Computed values

1. ordered HgSe₀.₂S₀.₈ (P3m1, trigonal): r2SCAN+rVV10 calculated band gap with spin-orbit coupling 0.00 eV
2. MnHCl₄ (C2/c, monoclinic): r2SCAN+U+rVV10 net magnetic moment 0.00 μB per atom
3. RuCrTe (Cmcm, orthorhombic), at 4 GPa: optB86b-vdW density of states within about 0.2 eV of the Fermi level 1.079 states/eV per atom
4. Ag6MoBr12 (R-3): r2SCAN+rVV10 net magnetic moment 0.00 μB per atom
5. In₂SrBa₂O₆ (I4/mmm, tetragonal): r2SCAN volume 16.6 Å³ per atom
6. In₂Mn₂O₇ (Fd3̄m, cubic): r2SCAN largest atomic moment 2.55 μB, magnetisation 0.61 T, lead of parallel spins over the best other order 9 meV per magnetic atom
7. δ-Ni₂Al₃, -2% uniaxial deformation along [112̄0]: HSE06 (remark: without LO-TO splitting) highest zone-center phonon frequency 383 cm⁻¹
8. Al₃Pd₁₂Mg (P4/mmm, tetragonal): r2SCAN reflectance (450 nm) 61 %, reflectance (550 nm) 64 %, reflectance (633 nm) 61 %, reflectance (650 nm) 60 %
9. Cu2MgSiTe3S (Cm), (001) surface, ending in half a plane of Cu over 2 Te, from the bulk band edges: HSE06 surface electron affinity 3.32 eV
10. La2Au2Al3 (C2/m): r2SCAN plasma frequency 3.49 eV, rms Fermi velocity 4.17 ×10⁵ m/s, resistivity times mean free path 18.2 ×10⁻¹⁶ Ω m², lowest plasma frequency 3.20 eV, highest plasma frequency 3.99 eV, resistivity times mean free path along best axis 14.3 ×10⁻¹⁶ Ω m²
11. monoclinic SiAs (C2/m, monoclinic), oxygen substitutional on arsenic (O_{As}), 4i site at (0.33, 0, 0.33), under the growth conditions most favorable for the defect: r2SCAN+rVV10 with HSE06 band edges formation energy with Fermi level in mid gap 2.31 eV
12. ordered Zr₀.₅Ti₀.₅O₂ (I4₁/a, tetragonal): r2SCAN (remark: elastically unstable) density 5.23 g/cm³ [expt.: Zr0.5Ti0.5O2 (orthorhombic, Pbcn): density 5.15 g/cm³ (theoretical density from unit cell)]
13. (C2H5N4)(NO3) (Cc): r2SCAN+rVV10 energy above hull 498 meV/atom, cohesive energy 4.13 eV/atom, density 1.78 g/cm³
14. Pu₂I₃F (C2/m, monoclinic): r2SCAN+rVV10 sizes of spin moments (with spin-orbit coupling, Pu) 4.74 μB, net spin moment (with spin-orbit coupling) 11.74 μB per formula unit
15. monoclinic double perovskite NbInSr₂O₆, dysprosium substitutional on strontium (Dy_{Sr}): r2SCAN with HSE06 band edges (remark: further charges may be stable; 4f levels left out) transition level above valence band (+1/0) 4.32 eV, transition level below conduction band (+1/0) 0.95 eV, transition level above valence band (0/-3) 5.15 eV, transition level below conduction band (0/-3) 0.13 eV
16. C₂H₈BiGeNS₄ (P2₁, monoclinic): r2SCAN+rVV10 density 3.25 g/cm³